DFT results

According to DFT (r2SCAN), tetragonal La<sub>2</sub>AgCuO<sub>2</sub>Se<sub>2</sub> [P-4m2, no. 115] (remark: has imaginary modes) has an electronic permittivity of 6.88, a refractive index of 2.62, a birefringence of 0.125, a reflectance below the gap of 0.201, an electronic polarisability of 24.2 Å³ per formula unit and a highest polar longitudinal frequency of 532 cm-1.
At the r2SCAN+rVV10 level, orthorhombic Ba<sub>2</sub>Sb<sub>2</sub>As [Immm, no. 71] shows a states at the Fermi level per eV per atom of its element (Ba 5d) of 0.21, a states at the Fermi level per eV per atom of its element (Sb 5s) of 0.038, a states at the Fermi level per eV per atom of its element (Sb 5p) of 0.52, a states at the Fermi level per eV per atom of its element (As 4s) of 0.037 and a states at the Fermi level per eV per atom of its element (As 4p) of 0.37.
According to r2SCAN+rVV10, monoclinic ScPuCl<sub>5</sub> [C2/c, no. 15] has a sizes of spin moments (with spin-orbit coupling, Sc) of 0.22 μB, a sizes of spin moments (with spin-orbit coupling, Pu) of 5.08 μB and a net spin moment (with spin-orbit coupling) of 5.86 μB per formula unit.
According to r2SCAN+U, cubic Fe<sub>2</sub>O<sub>3</sub> [Ia-3, no. 206] has a vibrational free energy (50 K) of 67 meV/atom, a vibrational free energy (100 K) of 66 meV/atom, a vibrational free energy (200 K) of 59 meV/atom, a vibrational free energy (298 K) of 45 meV/atom, a vibrational free energy (600 K) of -35 meV/atom and a vibrational free energy (1000 K) of -196 meV/atom.